DFT results

1. Cs3H2 (space group R32, rhombohedral): r2SCAN meta-GGA unit cell volume (hexagonal axes) 1310 Å³, number of atoms in the cell 30, volume per atom 43.68 Å³
2. ScNbIr2Bi2 (space group I-42d, tetragonal): r2SCAN+rVV10 unit cell volume 511.2 Å³, number of formula units Z 4, volume per atom 21.30 Å³
3. Fe4Co3Mn (space group Pmmm, orthorhombic): DFT (PBEsol) unit cell volume 87.63 Å³, number of formula units Z 1
4. C20H14N2S6 (space group P21/c): r2SCAN+D3(BJ)-ATM unit cell volume (84 atoms) 986.1 Å³
5. W2MoPd3Si3 (space group I4mm, tetragonal): PET-MAD-S 1.6 (machine-learned potential) (remark: doubtful: it relaxed to a cell whose proportions differ from the given one's by over 8%) unit cell volume (18 atoms) 256.1 Å³, volume per atom 14.23 Å³
6. Cs2PoBr6 (space group Fm-3m, cubic): r2SCAN+rVV10 unit cell volume (Z = 4) 1314 Å³, volume per atom 36.50 Å³
7. CuC5 (space group P-3m1): r2SCAN+rVV10 unit cell volume 475.2 Å³, number of atoms in the cell 72
8. NaLiNb2O6 (space group P-31c, trigonal): r2SCAN meta-GGA unit cell volume 242.8 Å³, number of atoms in the cell 20
9. TaPtSi (space group Pnma, orthorhombic): HSE12 unit cell volume (12 atoms) 179.4 Å³
10. LiY3Sc4Si3Te (space group P4/nmm, tetragonal): r2SCAN meta-GGA unit cell volume (24 atoms) 552.5 Å³, volume per atom 23.02 Å³
11. RbK2US4 (space group P2/m, monoclinic): r2SCAN+rVV10 unit cell volume (8 atoms) 233.6 Å³
12. C15 LaNi2: MACE-MPA-0 (machine-learned potential) unit cell volume (Z = 8) 397.5 Å³
13. LuTaS4 (space group C2/c, monoclinic): DFT (PBEsol) unit cell volume (Z = 4) 485.7 Å³, volume per atom 20.24 Å³
14. Sr2CaHf2O7 (space group I4mm, tetragonal): PET-MAD-S 1.6 (machine-learned potential) unit cell volume 345.0 Å³, number of formula units Z 2
15. Sc5TiRu8In2 (space group P2/m): r2SCAN meta-GGA unit cell volume (16 atoms) 256.8 Å³, volume per atom 16.05 Å³
16. GaB7N8 (space group Imm2, orthorhombic): rev-vdW-DF2 unit cell volume (Z = 2) 312.6 Å³
17. AuCrF6 (space group R-3, rhombohedral): r2SCAN+U unit cell volume (hexagonal axes) 300.2 Å³, number of atoms in the cell 24
18. Ni3Ge (space group Pmmn): r2SCAN meta-GGA unit cell volume (8 atoms) 88.16 Å³
19. HfCSi2O8 (space group P3, trigonal): r2SCAN meta-GGA unit cell volume 179.1 Å³, number of atoms in the cell 12
20. CsBaTa2S6 (space group P-6, hexagonal): r2SCAN meta-GGA unit cell volume 518.2 Å³, number of atoms in the cell 20, volume per atom 25.91 Å³
21. Cd2Ga2O5 (space group R3m): HSE12 unit cell volume (hexagonal axes) 335.4 Å³, number of formula units Z 3
22. CsPaSb2 (space group P-3m1, trigonal): r2SCAN+rVV10 unit cell volume (Z = 1) 159.7 Å³
23. Mo4CrSi3 (space group I4/mcm): r2SCAN meta-GGA unit cell volume 437.8 Å³, number of atoms in the cell 32
24. Tl3OBr (space group P63/mmc): r2SCAN+rVV10 unit cell volume 265.1 Å³, number of formula units Z 2